DFT results

Calculations on monoclinic FNO₃Xe (P2₁/c) with r²SCAN+rVV10 yield an elastic constant C11 of 29.9 GPa, an elastic constant C12 of 12.1 GPa, an elastic constant C13 of 8.6 GPa, an elastic constant C22 of 24.5 GPa, an elastic constant C23 of 10.9 GPa and an elastic constant C33 of 28.8 GPa. Calculations on triclinic Ag₂CuO₄P (P1) with r2SCAN meta-GGA yield an elastic constant C45 of 11.6 GPa, an elastic constant C46 of -4.2 GPa and an elastic constant C56 of -4.6 GPa. Calculations on Ba5Si2Sb (I4/mcm) with r2SCAN meta-GGA yield an elastic constant C11 of 56.0 GPa, an elastic constant C12 of 17.4 GPa, an elastic constant C13 of 18.3 GPa, an elastic constant C33 of 38.3 GPa, an elastic constant C44 of 18.4 GPa and an elastic constant C66 of 20.3 GPa. Calculations on MgFeGeO4 (Imma) with r²SCAN+U yield an elastic constant C11 of 303 GPa, an elastic constant C12 of 101 GPa, an elastic constant C13 of 128 GPa, an elastic constant C22 of 313 GPa, an elastic constant C23 of 138 GPa and an elastic constant C33 of 280 GPa. Calculations on monoclinic Ca₂InZn₃ (Cm) with r2SCAN meta-GGA yield an elastic constant C11 of 77.1 GPa, an elastic constant C12 of 23.4 GPa, an elastic constant C13 of 35.0 GPa, an elastic constant C22 of 114 GPa, an elastic constant C23 of 26.8 GPa and an elastic constant C33 of 83.9 GPa. Calculations on monoclinic Bi₇F₁₁O₅ (C2) with r2SCAN meta-GGA yield an elastic constant C44 of 24.8 GPa, an elastic constant C55 of 37.1 GPa, an elastic constant C66 of 24.2 GPa, an elastic constant C15 of 6.9 GPa, an elastic constant C25 of -0.8 GPa and an elastic constant C35 of 0.5 GPa. Calculations on cubic Laves phase NpRu₂ with r2SCAN meta-GGA yield an elastic constant C11 of 187 GPa, an elastic constant C12 of 158 GPa and an elastic constant C44 of 38.4 GPa. With r2SCAN meta-GGA, we obtain for cubic Al₄LaZr (F4̄3m) an elastic constant C11 of 182 GPa, an elastic constant C12 of 43.5 GPa and an elastic constant C44 of 53.6 GPa. Calculations on tetragonal Sn₂YZn (P4/nmm) with r2SCAN meta-GGA yield an elastic constant C11 of 118 GPa, an elastic constant C12 of 52.6 GPa, an elastic constant C13 of 44.8 GPa, an elastic constant C33 of 90.1 GPa, an elastic constant C44 of 31.4 GPa and an elastic constant C66 of 54.0 GPa. With r²SCAN+rVV10, we obtain for monoclinic C₄H₆N₄O (P2₁/c) an elastic constant C11 of 35.1 GPa, an elastic constant C12 of 15.2 GPa, an elastic constant C13 of 16.6 GPa, an elastic constant C22 of 24.7 GPa, an elastic constant C23 of 16.9 GPa and an elastic constant C33 of 45.4 GPa. Calculations on tetragonal Ge₂InSr₂ (P4/mbm) with r2SCAN meta-GGA yield an elastic constant C11 of 62.6 GPa, an elastic constant C12 of 30.5 GPa, an elastic constant C13 of 26.2 GPa, an elastic constant C33 of 99.8 GPa, an elastic constant C44 of 42.0 GPa and an elastic constant C66 of 38.2 GPa. With r2SCAN meta-GGA, we obtain for tetragonal Ir₈Ti (I4/mmm) an elastic constant C11 of 642 GPa, an elastic constant C12 of 148 GPa, an elastic constant C13 of 256 GPa, an elastic constant C33 of 533 GPa, an elastic constant C44 of 249 GPa and an elastic constant C66 of 158 GPa. Calculations on tetragonal ordered InSb₀.₅As₀.₅ (P4̄m2) with r²SCAN+rVV10 yield an elastic constant C11 of 90.9 GPa, an elastic constant C12 of 23.9 GPa, an elastic constant C13 of 41.1 GPa, an elastic constant C33 of 74.1 GPa, an elastic constant C44 of 32.3 GPa and an elastic constant C66 of 16.4 GPa. Calculations on orthorhombic Cu₄Ge₂Sc₂Si₂Y (Immm) with r2SCAN meta-GGA yield an elastic constant C44 of 79.0 GPa, an elastic constant C55 of 74.5 GPa and an elastic constant C66 of 102 GPa. With r²SCAN+rVV10, we obtain for tetragonal Ag₂GaMgSe₄ (I4̄) an elastic constant C16 of 0.6 GPa. Calculations on monoclinic B₂NiO₆Sr₂ (C2/m) with r²SCAN+U yield an elastic constant C44 of 22.7 GPa, an elastic constant C55 of 38.7 GPa, an elastic constant C66 of 81.7 GPa, an elastic constant C15 of 14.4 GPa, an elastic constant C25 of -4.0 GPa and an elastic constant C35 of 1.9 GPa. Calculations on monoclinic Bi₃La₄Se (P2/c) with r²SCAN+rVV10 yield an elastic constant C11 of 98.4 GPa, an elastic constant C12 of 29.8 GPa, an elastic constant C13 of 43.9 GPa, an elastic constant C22 of 98.7 GPa, an elastic constant C23 of 43.9 GPa and an elastic constant C33 of 84.5 GPa. Calculations on triclinic F₃Fe₄O₅ (P1) with r²SCAN+U yield an elastic constant C11 of 173 GPa, an elastic constant C12 of 113 GPa, an elastic constant C13 of 127 GPa, an elastic constant C22 of 325 GPa, an elastic constant C23 of 116 GPa and an elastic constant C33 of 197 GPa. With r2SCAN meta-GGA, we obtain for LiCaBO3 (Pbca) an elastic constant C44 of 64.0 GPa, an elastic constant C55 of 29.7 GPa and an elastic constant C66 of 44.9 GPa. With r2SCAN meta-GGA, we obtain for orthorhombic AlNiTa (Amm2) an elastic constant C11 of 376 GPa, an elastic constant C12 of 107 GPa, an elastic constant C13 of 118 GPa, an elastic constant C22 of 345 GPa, an elastic constant C23 of 106 GPa and an elastic constant C33 of 344 GPa. With r2SCAN meta-GGA, we obtain for orthorhombic Pd₄RuZn₅ (Pmmm) an elastic constant C11 of 247 GPa, an elastic constant C12 of 152 GPa, an elastic constant C13 of 118 GPa, an elastic constant C22 of 186 GPa, an elastic constant C23 of 153 GPa and an elastic constant C33 of 233 GPa. With r²SCAN+rVV10, we obtain for rhombohedral Cs₂S₉Ti₂ (R3) an elastic constant C11 of 24.7 GPa, an elastic constant C12 of 14.1 GPa, an elastic constant C13 of 8.6 GPa, an elastic constant C33 of 72.7 GPa, an elastic constant C44 of 7.9 GPa and an elastic constant C14 of 0.6 GPa. Calculations on tetragonal Al₃Fe₄Mo (P4/mmm) with r2SCAN meta-GGA yield an elastic constant C11 of 272 GPa, an elastic constant C12 of 19.0 GPa, an elastic constant C13 of 101 GPa, an elastic constant C33 of 248 GPa, an elastic constant C44 of 112 GPa and an elastic constant C66 of 29.7 GPa. With r2SCAN meta-GGA, we obtain for orthorhombic Ir₃Sc₂Ti (Cmmm) (remark: elastically unstable) an elastic constant C11 of 318 GPa, an elastic constant C12 of 131 GPa, an elastic constant C13 of 118 GPa, an elastic constant C22 of 270 GPa, an elastic constant C23 of 129 GPa and an elastic constant C33 of 339 GPa. With r2SCAN meta-GGA, we obtain for monoclinic As₂O₇Zn₂ (C2/c) an elastic constant C44 of 51.3 GPa, an elastic constant C55 of 45.1 GPa, an elastic constant C66 of 29.6 GPa, an elastic constant C15 of 17.5 GPa, an elastic constant C25 of 13.1 GPa and an elastic constant C35 of 25.2 GPa. Calculations on tetragonal Au₂Mg₇Sn (I4/mmm) with r2SCAN meta-GGA yield an elastic constant C11 of 96.8 GPa, an elastic constant C12 of 28.5 GPa, an elastic constant C13 of 43.3 GPa, an elastic constant C33 of 85.2 GPa, an elastic constant C44 of 34.1 GPa and an elastic constant C66 of 26.1 GPa. With r2SCAN meta-GGA, we obtain for hexagonal Al₃FeTa₂ (P6₃/mmc) an elastic constant C11 of 338 GPa, an elastic constant C12 of 91.1 GPa, an elastic constant C13 of 90.8 GPa, an elastic constant C33 of 329 GPa and an elastic constant C44 of 125 GPa. Calculations on orthorhombic Rh₅Ti₂V (Pbam) with r2SCAN meta-GGA yield an elastic constant C44 of 95.8 GPa, an elastic constant C55 of 106 GPa and an elastic constant C66 of 53.0 GPa. With r²SCAN+U, we obtain for Sr2MnO4 (P21/c) an elastic constant C44 of 36.6 GPa, an elastic constant C55 of 35.8 GPa, an elastic constant C66 of 20.8 GPa, an elastic constant C15 of -14.5 GPa, an elastic constant C25 of 0.5 GPa and an elastic constant C35 of -2.6 GPa. With r2SCAN meta-GGA, we obtain for tetragonal ordered Zr₂In₀.₅Ga₀.₅ (P4/mcc) an elastic constant C11 of 145 GPa, an elastic constant C12 of 83.9 GPa, an elastic constant C13 of 79.1 GPa, an elastic constant C33 of 185 GPa, an elastic constant C44 of 72.1 GPa and an elastic constant C66 of 48.9 GPa. With r2SCAN meta-GGA, we obtain for tetragonal Mg₃NP (P4/mbm) an elastic constant C11 of 203 GPa, an elastic constant C12 of 35.1 GPa, an elastic constant C13 of 52.2 GPa, an elastic constant C33 of 207 GPa, an elastic constant C44 of 92.9 GPa and an elastic constant C66 of 71.5 GPa. Calculations on monoclinic O₁₂RhRu₂Sr₆ (C2/m) with r2SCAN meta-GGA yield an elastic constant C11 of 238 GPa, an elastic constant C12 of 123 GPa, an elastic constant C13 of 71.7 GPa, an elastic constant C22 of 233 GPa, an elastic constant C23 of 74.6 GPa and an elastic constant C33 of 256 GPa.